PET-OMAD-S (machine-learned potential) predicts that La2CrO6 (I-42m) has a conventional cell volume of 289.6 Å³, a number of atoms in the cell of 18 and a volume per atom of 16.09 Å³.
DFT (PBE) predicts that RuIr4Co3 (No. 3) (remark: doubtful) has a conventional cell volume (Z = 1) of 105.8 Å³.
DFT (PBEsol) gives Nb6CdIn (Pm-3) a conventional cell volume (Z = 1) of 143.9 Å³ and a volume per atom of 17.99 Å³.
HSE06 hybrid DFT gives CaYAsS (No. 160) a conventional cell volume (hexagonal axes, Z = 3) of 290.7 Å³ and a volume per atom of 24.23 Å³.
HSE06 hybrid DFT gives BaBi2ZrO6 (No. 146) a conventional cell volume (hexagonal axes, Z = 3) of 496.8 Å³.
r2SCAN+rVV10 predicts that Sn2OS3 (No. 12) has a conventional cell volume (144 atoms) of 2915 Å³ and a volume per atom of 20.24 Å³.
r2SCAN meta-GGA gives TlI (No. 63) a conventional cell volume of 321.9 Å³ and a number of formula units Z of 4.
DFT (PBEsol) predicts that Nb3TiC2Ge2 (P3m1) has a conventional cell volume of 110.3 Å³ and a number of formula units Z of 1.